First-principles data

TaNi₄ (I4/m); MACE-MPA-0 (machine-learned potential); cell volume: 121.4 Å³; number of atoms in the cell: 10
Te (Pm-3m); PET-OMAD-S (machine-learned potential); cell volume: 31.12 Å³; number of atoms in the cell: 1
Ge₃SSeTe (Cm); optB88-vdW; cell volume: 307.4 Å³; number of formula units Z: 2
Ca₄SmAsS₄ (I4/m); DFT-r2SCAN; cell volume (Z = 2): 479.0 Å³; volume per atom: 23.95 Å³
Hf6GeAs2 (P-6); DFT-PBEsol; cell volume (9 atoms): 168.5 Å³
Nb₆CoRh (Pm-3); PET-OMat-S (machine-learned potential); cell volume: 135.5 Å³; number of atoms in the cell: 8
RbGeAt₃ (P2₁/m); r²SCAN+rVV10; cell volume (Z = 2): 434.4 Å³; volume per atom: 43.44 Å³
Ti4CuAl3 (P3m1); DFT-PBEsol; cell volume (8 atoms): 126.0 Å³
CoGa₃O₆ (P2₁/m); r²SCAN+U; cell volume: 202.4 Å³; number of formula units Z: 2
SrCu2Ga (R-3m); DFT-PBEsol; cell volume (hexagonal axes): 243.1 Å³; number of atoms in the cell: 12
Cu2MgSiS3Te (Cm); DFT-PBEsol; cell volume (16 atoms): 322.3 Å³; volume per atom: 20.15 Å³
GeBi₂Se₂Te₂ (R-3m); optB88-vdW; cell volume (hexagonal axes): 639.7 Å³; number of atoms in the cell: 21